Simulation summary

* hexagonal TaRu$_{2}$N$_{3}$ [P$\bar{6}$m2]: PET-OMat-S (machine-learned potential) unit cell volume (6 atoms) 63.81 Å³, volume per atom 10.63 Å³
* orthorhombic HfSnO$_{4}$ [Cmmm]: WC unit cell volume (Z = 2) 150.2 Å³, volume per atom 12.52 Å³
* rhombohedral Zr$_{2}$Rh$_{4}$AlAs [R$\bar{3}$m]: PET-OMAD-S (machine-learned potential) unit cell volume (hexagonal axes) 372.3 Å³, number of formula units Z 3
* monoclinic Sr$_{2}$Zn$_{3}$(PO$_{4}$)$_{2}$(TeO$_{3}$)$_{2}$ [P2$_{1}$/c]: r2SCAN unit cell volume (46 atoms) 627.4 Å³
* monoclinic InGa$_{2}$Te$_{2}$Se [Cm]: r²SCAN+D3(BJ) unit cell volume 736.1 Å³, number of formula units Z 4
* orthorhombic Li$_{3}$FeN$_{2}$ (lithium nitridoferrate(III)) [Ibam]: MACE-MPA-0 (machine-learned potential) unit cell volume (24 atoms) 222.5 Å³
* trigonal GeSi$_{2}$C$_{2}$Sn [P3m1]: r2SCAN unit cell volume 186.6 Å³, number of formula units Z 2
* RbKBaSrBr6 [R3]: PET-OMAD-S+D3(BJ) (machine-learned potential) unit cell volume (hexagonal axes) 1148 Å³, number of formula units Z 3
* Bi₂STeSe [P2/m]: rVV10 unit cell volume 309.2 Å³, number of atoms in the cell 10, volume per atom 30.92 Å³
* orthorhombic LiFePO$_{4}$ (lithium ferrophosphate) [Pnma]: PET-OMat-S (machine-learned potential) (remark: not the ground state) unit cell volume 301.5 Å³, number of formula units Z 4, volume per atom 10.77 Å³
* orthorhombic MnAlSi [Fdd2]: r²SCAN+rVV10 unit cell volume (24 atoms) 294.2 Å³, volume per atom 12.26 Å³
* monoclinic ScPt$_{2}$Si$_{2}$ [C2/m]: AM05 unit cell volume (Z = 2) 162.2 Å³, volume per atom 16.22 Å³
* Hf₂BaSrO₆ [P4/mmm]: PBEsol unit cell volume 141.2 Å³, number of formula units Z 1
* trigonal In$_{4}$N$_{3}$P [P3m1]: PBEsol unit cell volume 140.9 Å³, number of formula units Z 1
* NiPt3 [R-3m]: r2SCAN unit cell volume (hexagonal axes) 691.2 Å³, number of formula units Z 12, volume per atom 14.40 Å³
* trigonal BaTeWO$_{6}$ [P3]: PET-OMAD-S+D3(BJ) (machine-learned potential) unit cell volume (Z = 1) 140.1 Å³, volume per atom 15.57 Å³
* Ba3Sn2 [P4/mbm]: r2SCAN unit cell volume (Z = 2) 432.0 Å³, volume per atom 43.20 Å³
* orthorhombic WTiO$_{4}$ [Pmma]: WC unit cell volume (Z = 2) 136.0 Å³, volume per atom 11.34 Å³
* tetragonal Fe$_{4}$CoMn$_{3}$ [P4/mmm]: PET-OMat-S (machine-learned potential) unit cell volume (8 atoms) 88.39 Å³
* monoclinic Mg$_{2}$ZrCr [C2/m]: r2SCAN unit cell volume (16 atoms) 327.0 Å³
* MgZnO2 [Cmmm]: LDA unit cell volume 194.4 Å³, number of formula units Z 4, volume per atom 12.15 Å³
* rhombohedral SrNiF$_{6}$ [R$\bar{3}$m]: PBEsol unit cell volume (hexagonal axes) 290.0 Å³, number of formula units Z 3, volume per atom 12.08 Å³
* Ag3Al [I4/mmm]: PBEsol unit cell volume 129.7 Å³, number of formula units Z 2
* tetragonal Hf$_{3}$Ta$_{5}$V$_{4}$ [I4mm]: PBEsol unit cell volume 410.1 Å³, number of atoms in the cell 24